Computed values

Compound  Symmetry  Method  Unit cell volume [Å³]  Number of formula units Z
SnHfBr6  C2/m  PET-OMat-S+D3(BJ) (machine-learned potential)  524.8  2